{"formula": "SrTiO2(TeO3)", "sg": "P21/c", "xc": "r2SCAN", "magnetic moment [μB per formula unit]": 0.00}
{"formula": "Ra₃Tc₂O₈", "sg": "R3̄m, no. 166", "xc": "r2SCAN", "total spin moment [μB per formula unit]": 0.00}
{"formula": "Ca₃ZnCr₈O₁₆", "sg": "P4̄m2, no. 115", "xc": "r²SCAN+U", "total spin moment per formula unit [μB]": 0.00}
{"formula": "Sr₃MnO", "sg": "Pm3̄m, no. 221", "xc": "r²SCAN+rVV10", "remark": "another spin order may be lower", "magnetic moment per formula unit [μB]": 4.94}
{"formula": "VSiO3", "sg": "C2/c", "xc": "PBEsol", "remark": "not the ground state", "net magnetic moment per formula unit [μB]": 3.0}
{"formula": "AgZn₃(CO₃)₄", "sg": "C2, no. 5", "xc": "r2SCAN", "net moment [μB/formula unit]": 0.00}
{"formula": "Cr₂SeTe", "sg": "P4mm, no. 99", "xc": "PBEsol", "remark": "another spin order may be lower", "total magnetic moment per formula unit [μB]": 0.74}
{"formula": "Cs₃CuC₄", "sg": "R3̄m, no. 166", "xc": "r2SCAN", "net moment per formula unit [μB]": 0.00}
{"formula": "ScCoGe", "sg": "P4/nmm", "xc": "r2SCAN", "net magnetic moment per formula unit [μB]": 0.00}
{"formula": "Mn₂Ga", "sg": "I4/mmm, no. 139", "xc": "r2SCAN", "total magnetic moment [μB per formula unit]": 0.00}
{"formula": "kieserite-type H₂CoSeO₅", "xc": "RPBE+U", "remark": "other calculations of this phase find no net moment", "magnetic moment per formula unit [μB]": 3.00}
{"formula": "Li₂B₂O₅", "sg": "Cmcm, no. 63", "xc": "PBE", "total spin moment per formula unit [μB]": 0.00}
{"formula": "Cs₂Pu₂F₇", "sg": "Cmmm, no. 65", "xc": "r2SCAN", "total magnetic moment [μB per formula unit]": 10.99}
{"formula": "Hf₅Sn₂Te₂Se₁₀", "sg": "Pm, no. 6", "xc": "r²SCAN+rVV10", "total spin moment [μB/formula unit]": 0.00}
{"formula": "U2Mn", "sg": "P6/mmm", "xc": "r2SCAN", "remark": "doubtful", "magnetic moment per formula unit [μB]": 1.89}
{"formula": "Nb₃VAs₄Te₄", "sg": "C2, no. 5", "xc": "HSE06", "remark": "another spin order may be lower", "magnetic moment [μB/formula unit]": 2.18}
{"formula": "Co₁₁RhGa₂₄", "sg": "I4/mmm, no. 139", "xc": "r2SCAN", "remark": "the magnetic order is undecided", "magnetic moment [μB/formula unit]": 1.84}
{"formula": "EuSb2O4Br", "sg": "P4/mmm", "xc": "r2SCAN", "remark": "the magnetic order is undecided", "magnetic moment [μB/formula unit]": 0.00}
{"formula": "Cu₂GeTeSe₂", "sg": "Imm2, no. 44", "xc": "r2SCAN", "magnetic moment [μB/formula unit]": 0.00}
{"formula": "Co₄PdPt", "sg": "Cm, no. 8", "xc": "PBEsol", "remark": "another spin order may be lower", "net moment [μB per formula unit]": 7.59}
{"formula": "MgNiTi3SnO10", "sg": "P-1", "xc": "HSE06", "remark": "the magnetic order is undecided", "magnetic moment [μB/formula unit]": 2.00}
{"formula": "CrVSiN₄", "sg": "Imma, no. 74", "xc": "r2SCAN", "magnetic moment [μB per formula unit]": 0.00}
{"formula": "LiSrNbO₄", "sg": "I4̄, no. 82", "xc": "PBE", "net magnetic moment [μB/formula unit]": 0.00}
{"formula": "Fe₈Rh₃Pt₂Ni₃", "sg": "Amm2, no. 38", "xc": "r2SCAN", "remark": "doubtful: it relaxed to a cell whose proportions differ from the given one's by over 8%; another spin order may be lower", "net magnetic moment per formula unit [μB]": 30.88}